First-principles data

PBEsol predicts that wurtzite boron nitride (BN) has a min. optical phonon freq. at Γ (imag. as negative) of 468.5 cm-1, an average linear thermal expansion coefficient at 300 K of 1.676 ppm/K, a linear thermal expansion coefficient perpendicular to the c axis at 300 K of 1.659 ppm/K, a linear expansion coefficient α<sub>∥c</sub> at 300 K of 1.709 ppm/K, a mean Gruneisen parameter ⟨γ⟩ (300 K) of 0.840 and a Cp (300 K) of 16.362 J/(mol K). In the lab, it shows a linear thermal expansion coefficient of 2.7 10⁻⁶/K (wurtzite (w-BN)), a linear thermal expansion coefficient of 2.3 10⁻⁶/K (wurtzite, in the basal plane, 300 K), a linear thermal expansion coefficient of 2.6 10⁻⁶/K (wurtzite, along c, 300 K) and a heat capacity of 16.45 J/(mol K) (w-BN, wurtzite, 298.15 K, adiabatic calorimetry).
PBEsol predicts that B2 TiRu (Pm-3m) has an average linear thermal expansion coefficient at 300 K of 6.379 ppm/K, a mean Gruneisen parameter ⟨γ⟩ (300 K) of 1.671, a Cp (300 K) of 46.16 J/(mol K) and an entropy (298.15 K) of 52.34 J/(mol K).